[r2SCAN+U] V2O2F3 (Cc): number of electrons in occupied 3d states per V atom = 2.9, occupied V 3d band centre relative to the VBM = -3.11 eV, number of electrons in occupied 2p states per O atom = 4.9, occupied O 2p band centre relative to the VBM = -4.22 eV, number of electrons in occupied 2p states per F atom = 5.6, occupied F 2p band centre relative to the VBM = -5.17 eV
[DFT-PBEsol] V8Ga2PbSi (I4/mmm) (remark: doubtful: two programs disagree under PBEsol): extinction coefficient at 589 nm = 3.200